DFT results

Sc2SnTe4 [No. 12] | r2SCAN+rVV10 | S_vib at 50 K: 53.2 J/(mol K) | S_vib at 100 K: 130.9 J/(mol K) | S_vib at 200 K: 236.6 J/(mol K) | S_vib at 298 K: 303.1 J/(mol K) | S_vib at 600 K: 422.8 J/(mol K) | S_vib at 1000 K: 511.7 J/(mol K)